DFT results

Q: What does r2SCAN meta-GGA give for triiron tetrasulfide (I-42m)?
A: The cell volume is 284.2 Å³, the number of atoms in the cell is 14 and the volume per atom is 20.30 Å³.

Task: estimate the AM05 result for TlRbK₂Cl₄ (P2/m).
Answer: unit cell volume (8 atoms) 269.9 Å³

Q: What does DFT (PBEsol) give for Ca₂La₃YO₈ (Amm2)?
A: The volume of the conventional unit cell (28 atoms) is 432.9 Å³.

Task: estimate the DFT-LDA result for AgAu₅Sn₂ (Pm).
Answer: unit cell volume 144.7 Å³ and number of formula units Z 1

Task: estimate the vdW-DF3-opt1 result for HfScZn₂ (Fm-3m).
Answer: volume of the unit cell 279.4 Å³ and number of atoms in the cell 16

Q: What does rigid-ion Morse (force field) give for dibarium stannate (Fddd)?
A: The unit cell volume (Z = 8) is 1167 Å³.

Task: estimate the DFT (PBEsol) result for MgCdZnO₃ (Cm).
Answer: conventional cell volume 315.8 Å³ and number of atoms in the cell 24

Task: estimate the r2SCAN meta-GGA result for Ti3Ni3Pt2 (Pmmm).
Answer: unit-cell volume 108.3 Å³ and number of formula units Z 1

Q: What does DFT (PBEsol) give for W₂ZrTiN₄ (P3m1)?
A: The unit cell volume is 81.78 Å³ and the number of formula units Z is 1.

Task: estimate the r2SCAN meta-GGA result for Ba₂Au₃InGe₄ (P-4m2).
Answer: volume of the unit cell 233.8 Å³ and number of formula units Z 1

Q: What does DFT (PBEsol) give for Sr₂PbC₃O₉ (C2)?
A: The unit cell volume (Z = 2) is 421.1 Å³ and the volume per atom is 14.04 Å³.

Task: estimate the PET-OMat-S (machine-learned potential) result for TiSn₃C₄ (R3m).
Answer: unit-cell volume (hexagonal axes, 24 atoms) 375.1 Å³

Task: estimate the HSE06 hybrid DFT result for Zr₈NiPdGa₂ (P422).
Answer: volume of the conventional unit cell (12 atoms) 237.9 Å³

Q: What does MS-PBEl give for LaMn2AlGaB (P4mm) (remark: doubtful)?
A: The volume of the unit cell is 95.40 Å³ and the number of formula units Z is 1.

Q: What does DFT (PBEsol) give for Sn₂Pb₂CGe₃ (R3m)?
A: The cell volume V (hexagonal axes, 24 atoms) is 642.3 Å³.

Q: What does DFT (PBEsol) give for L12 Ni3Ge (Pm-3m)?
A: The volume of the conventional unit cell (Z = 1) is 43.84 Å³.

Q: What does r2SCAN+rVV10 give for GaAlS₂ (R3m)?
A: The unit-cell volume (hexagonal axes) is 258.7 Å³ and the number of formula units Z is 3.

Task: estimate the PET-OMat-S (machine-learned potential) result for LiCrTe₂ (P-3m1).
Answer: cell volume 93.28 Å³ and number of atoms in the cell 4

Q: What does PET-OMat-S (machine-learned potential) give for Zr₂CrIr (Cmmm)?
A: The cell volume (8 atoms) is 140.2 Å³.

Task: estimate the r2SCAN+rVV10 result for K2ZnCr4O14·2H2O (P-1).
Answer: cell volume V 350.5 Å³ and number of formula units Z 1

Task: estimate the PBE+D3(BJ) result for MgHg₂ZnTe₄ (I-4).
Answer: unit cell volume 530.9 Å³, number of formula units Z 2 and volume per atom 33.18 Å³

Q: What does r2SCAN+rVV10 give for LiSr2ReN4 (P21/m)?
A: The cell volume is 235.0 Å³ and the number of atoms in the cell is 16.

Q: What does DFT (PBEsol) give for 2H-gallium(III) phosphide?
A: The unit cell volume (Z = 2) is 80.26 Å³.

Task: estimate the PET-OMAD-S (machine-learned potential) result for PbZrN₂ (R-3m).
Answer: unit cell volume (hexagonal axes) 174.1 Å³ and number of formula units Z 3

Task: estimate the r2SCAN+rVV10 result for RbCe₂AgSe₄ (Cmcm).
Answer: unit cell volume 943.4 Å³ and number of formula units Z 4

Task: estimate the r2SCAN+D3(BJ) result for vulcanite copper(II) telluride (Pmmn).
Answer: volume of the conventional unit cell 89.65 Å³, number of atoms in the cell 4 and volume per atom 22.41 Å³

Task: estimate the r2SCAN meta-GGA result for LaLuMg₂ (Fm-3m).
Answer: unit cell volume 456.5 Å³, number of formula units Z 4 and volume per atom 28.53 Å³

Q: What does PBE+D3 give for KF (Fm-3m)?
A: The unit-cell volume is 157.0 Å³, the number of formula units Z is 4 and the volume per atom is 19.63 Å³.

Q: What does r2SCAN+rVV10 give for RbNaWSe₄ (P2₁/m)?
A: The cell volume (Z = 2) is 427.7 Å³ and the volume per atom is 30.55 Å³.

Task: estimate the SevenNet-0 (machine-learned potential) result for Ta₂NbRu₃Ni₃Cu₃ (P-1) (remark: doubtful: it relaxed to a cell whose proportions differ from the given one's by over 8%).
Answer: volume of the unit cell 165.9 Å³ and number of formula units Z 1

Q: What does vdW-DF-cx give for C₆H₁₂O₆Re₂S₂ (P-1)?
A: The unit cell volume (28 atoms) is 312.1 Å³.

Q: What does PET-MAD-S 1.6 (machine-learned potential) give for diindium tritelluride (Cc)?
A: The unit cell volume (20 atoms) is 742.0 Å³.